First-principles data

Rb2Te2 (P-62m)
functional: perturbation theory (r²SCAN)
clamped-ion permittivity ε_∞ used for AMSET transport calculations: 4.0

ordered MgSe0.5S0.5 (R-3m), temperature: 600, bands: hse06, carriers: electrons, doping: 19
functional: perturbation theory (r²SCAN)
clamped-ion permittivity ε_∞ used for AMSET transport calculations: 5.3

BiCs3 (Fm-3m), temperature: 300, bands: hse06, carriers: electrons, doping: 19
functional: perturbation theory (r²SCAN)
clamped-ion permittivity ε_∞ used for AMSET transport calculations: 7.1

In4HgP4S (R3m)
functional: perturbation theory (r²SCAN)
clamped-ion permittivity ε_∞ used for AMSET transport calculations: 9.5

FeSi-type OsSi (P213), temperature: 600, bands: hse06, carriers: holes, doping: 19
functional: perturbation theory (r²SCAN)
clamped-ion permittivity ε_∞ used for AMSET transport calculations: 21.0

ZnBa2Se3 (Pnma), temperature: 300, bands: hse06, carriers: holes, doping: 19
functional: perturbation theory (r²SCAN)
clamped-ion permittivity ε_∞ used for AMSET transport calculations: 5.6